{"formula": "Ca2TaO4", "sg": "I4/mmm, no. 139", "case": "cell parameters taken from Sr2TaO4", "xc": "DFT-HSE06", "density of states within about 0.2 eV of the Fermi level [states/eV per atom]": 0.325}
{"formula": "NbMo2C2", "sg": "R-3m", "xc": "DFT-HSE06", "density of states within about 0.2 eV of the Fermi level [states/eV per atom]": 0.377}
{"formula": "HfB", "sg": "Pnma, no. 62", "case": "cell parameters taken from TiB", "xc": "DFT-r2SCAN", "density of states within about 0.2 eV of the Fermi level [states/eV per atom]": 0.455}
{"formula": "La2Si3", "sg": "Imm2, no. 44", "xc": "DFT-HSE06", "density of states within about 0.2 eV of the Fermi level [states/eV per atom]": 0.280}
{"formula": "CoNi5", "sg": "P4/mmm", "case": "+0.8% uniaxial strain along [110]", "xc": "DFT-PBEsol", "density of states within about 0.2 eV of the Fermi level [states/eV per atom]": 1.379, "spin polarisation near the Fermi level [%]": -75.71, "largest spin moment on one atom [μB]": 1.714, "energy relative to the unstrained cell [meV/atom]": 0.409, "uniaxial stress, positive in tension [GPa]": 1.529}
{"formula": "Sc2Ir2Zn", "sg": "Immm, no. 71", "xc": "PBEsol+SOC", "density of states within about 0.2 eV of the Fermi level [states/eV per atom]": 0.548}
{"formula": "ordered TlAuSe1.5S0.5", "sg": "Amm2, no. 38", "xc": "r2SCAN+SOC", "density of states within about 0.2 eV of the Fermi level [states/eV per atom]": 0.046}
{"formula": "RuCoNi2Al4", "sg": "Amm2, no. 38", "xc": "DFT-PBEsol", "density of states within about 0.2 eV of the Fermi level [states/eV per atom]": 0.476, "spin polarisation near the Fermi level [%]": 1.76, "largest spin moment on one atom [μB]": 0.315}
{"formula": "BaIrCu2", "sg": "R-3m, no. 166", "case": "cell parameters taken from BaNiCu2", "xc": "v2-sregTM", "density of states within about 0.2 eV of the Fermi level [states/eV per atom]": 0.573, "mean Fermi velocity [10⁵ m/s]": 3.903}
{"formula": "ScGe2BiSe5", "sg": "P3m1", "xc": "HSE12s", "density of states within about 0.2 eV of the Fermi level [states/eV per atom]": 0.174}
{"formula": "WTaS2Se2", "sg": "P-6m2, no. 187", "xc": "r2SCAN+D3(BJ)", "density of states within about 0.2 eV of the Fermi level [states/eV per atom]": 0.409}
{"formula": "YScCTe", "sg": "P63mc", "xc": "DFT-PBEsol", "density of states within about 0.2 eV of the Fermi level [states/eV per atom]": 0.273, "shear modulus (Hill average) [GPa]": 58.77, "Young's modulus (Hill average) [GPa]": 147.3, "elastic constant C11 [GPa]": 159.9, "elastic constant C12 [GPa]": 55.86, "elastic constant C13 [GPa]": 72.01}
{"formula": "BaCu2AsP", "sg": "I4mm", "xc": "DFT-PBEsol", "density of states within about 0.2 eV of the Fermi level [states/eV per atom]": 0.481, "Drude plasma energy (mean over directions) [eV]": 4.454, "Drude plasma energy (in the basal plane) [eV]": 4.768, "Drude plasma energy (along c) [eV]": 3.747, "resistivity times mean free path, ρλ (mean over directions) [10⁻¹⁶ Ω m²]": 13.83, "resistivity times mean free path, ρλ (in the basal plane) [10⁻¹⁶ Ω m²]": 12.22}
{"formula": "rock-salt NbC", "sg": "Fm-3m", "case": "+2.25% uniaxial strain along [111], other dimensions held", "xc": "BEEF-vdW", "density of states within about 0.2 eV of the Fermi level [states/eV per atom]": 0.387, "mean Fermi velocity [10⁵ m/s]": 7.668, "energy relative to the unstrained cell [meV/atom]": 8.536, "uniaxial stress, positive in tension [GPa]": 11.03}
{"formula": "ordered Hf0.5Zr0.5N", "sg": "P63/mmc, no. 194", "xc": "DFT-PBEsol", "density of states within about 0.2 eV of the Fermi level [states/eV per atom]": 0.113, "shear modulus (Hill average) [GPa]": 189.0, "Young's modulus (Hill average) [GPa]": 460.0, "elastic constant C11 [GPa]": 524.2, "elastic constant C12 [GPa]": 136.8, "elastic constant C13 [GPa]": 151.9}
{"formula": "MgTi2Mo", "sg": "P4/mmm, no. 123", "xc": "LDA (VWN)+SOC", "density of states within about 0.2 eV of the Fermi level [states/eV per atom]": 1.089, "mean Fermi velocity [10⁵ m/s]": 2.526}
{"formula": "CuGePS", "sg": "R3m, no. 160", "case": "(11-20) slab, 5.6 Å thick film", "xc": "DFT-r2SCAN", "density of states within about 0.2 eV of the Fermi level [states/eV per atom]": 0.341}
{"formula": "Rh8Ni", "sg": "I4/mmm, no. 139", "case": "(110) slab, 16.9 Å thick film", "xc": "HSE03", "density of states within about 0.2 eV of the Fermi level [states/eV per atom]": 1.188}
{"formula": "full-Heusler Co2MnSb", "xc": "DFT-HSE06", "density of states within about 0.2 eV of the Fermi level [states/eV per atom]": 0.202, "spin polarisation near the Fermi level [%]": 44.24, "largest spin moment on one atom [μB]": 3.870}
{"formula": "CaCd4Zn2", "sg": "I4/mmm, no. 139", "xc": "DFT-HSE06", "density of states within about 0.2 eV of the Fermi level [states/eV per atom]": 0.240}
{"formula": "CoPtCu4", "sg": "P-3m1, no. 164", "xc": "DFT-PBEsol", "density of states within about 0.2 eV of the Fermi level [states/eV per atom]": 0.586, "spin polarisation near the Fermi level [%]": -43.11, "largest spin moment on one atom [μB]": 1.595}
{"formula": "Fe7Ni", "sg": "I4/mmm, no. 139", "xc": "DFT-PBEsol", "density of states within about 0.2 eV of the Fermi level [states/eV per atom]": 1.146, "spin polarisation near the Fermi level [%]": -9.20, "largest spin moment on one atom [μB]": 2.442, "magnetocrystalline anisotropy (positive for an easy axis) [meV/atom]": -0.038, "magnetocrystalline anisotropy per volume (positive for an easy axis) [MJ/m³]": -0.549, "orbital moment of the most magnetic element [μB]": 0.045}
{"formula": "Hf2VCN2", "sg": "Cm, no. 8", "xc": "DFT-r2SCAN", "density of states within about 0.2 eV of the Fermi level [states/eV per atom]": 0.647, "Drude plasma energy (mean over directions) [eV]": 2.470, "resistivity times mean free path, ρλ (mean over directions) [10⁻¹⁶ Ω m²]": 15.55}
{"formula": "HfCrN", "sg": "P4/nmm, no. 129", "xc": "OFR2", "density of states within about 0.2 eV of the Fermi level [states/eV per atom]": 0.519}
{"formula": "Mg4Pd3Cu", "sg": "R-3m, no. 166", "xc": "WC", "density of states within about 0.2 eV of the Fermi level [states/eV per atom]": 0.359}
{"formula": "ordered RbCu3Sn0.5Ge0.5", "sg": "R3m, no. 160", "xc": "DFT-r2SCAN", "density of states within about 0.2 eV of the Fermi level [states/eV per atom]": 0.209}
{"formula": "WMoIrAg", "sg": "Pmm2, no. 25", "case": "(010) slab, 20.2 Å thick film", "xc": "DFT-HSE06", "density of states within about 0.2 eV of the Fermi level [states/eV per atom]": 0.600}
{"formula": "Pd2B", "sg": "Pnnm, no. 58", "case": "(100) biaxial strain, ε = -1.2%", "xc": "DFT (LDA)", "density of states within about 0.2 eV of the Fermi level [states/eV per atom]": 0.274}
{"formula": "delta-AuSn", "xc": "vdW-DF3-opt1", "density of states within about 0.2 eV of the Fermi level [states/eV per atom]": 0.330, "mean Fermi velocity [10⁵ m/s]": 11.42}
{"formula": "MoCu2Co", "sg": "Cmcm, no. 63", "xc": "DFT-PBEsol", "density of states within about 0.2 eV of the Fermi level [states/eV per atom]": 1.050}
{"formula": "TiW2CN2", "sg": "P3m1, no. 156", "xc": "PBEsol+SOC", "density of states within about 0.2 eV of the Fermi level [states/eV per atom]": 0.393}
{"formula": "NbCoSe2", "sg": "P-4m2, no. 115", "case": "(001) biaxial strain, ε = +1.2%", "xc": "DFT-HSE06", "density of states within about 0.2 eV of the Fermi level [states/eV per atom]": 0.317, "spin polarisation near the Fermi level [%]": 43.95, "largest spin moment on one atom [μB]": 1.879}